Simulation summary

the (041) ZrBi surface (Cmcm, #63) was studied in DFT-LDA, where its vacuum work function equals 4.32 eV. Within DFT (r2SCAN), the (103) LaFeRhGe2 surface (I-4m2, #119) (outermost layer half a layer of Fe, subsurface Ge) is found to have a vacuum work function of 3.80 eV. the (20-1) Pd3Te4 surface (C2/m, #12) was studied in r2SCAN+rVV10, where its vacuum work function equals 4.89 eV. Within DFT (r2SCAN), the (110) surface of TaRu3 (Pm-3m) (ending in TaRu over 2 Ru) is found to have a vacuum work function of 4.27 eV. The (201) surface of CrIrO5 (C2) was studied in DFT (r2SCAN), where its vacuum work function equals 6.93 eV. Within WC, the (0001) surface of Ni3Sn-type La3Al (P63/mmc) (5.4 Å film) is found to have a vacuum work function of 2.41 eV. Within DFT (r2SCAN), the (010) HfCrSi surface (Pnma, #62) (5.1-Å-thick slab) (remark: doubtful) is found to have a vacuum work function of 3.99 eV. Within DFT (r2SCAN), the (001) AgV2(P2O7)2 surface (P-1, #2) (outermost layer half a layer of AgV, subsurface O) is found to have a vacuum work function of 5.03 eV.